DFT results

We ran an optimally tuned hybrid (PBE-based, with a spin-orbit correction) on Li$_2$MgZnN$_2$ in R3m, rhombohedral and found that its computed difference between the minimum direct gap and the fundamental gap with the optimally tuned hybrid functional is 0.00 eV.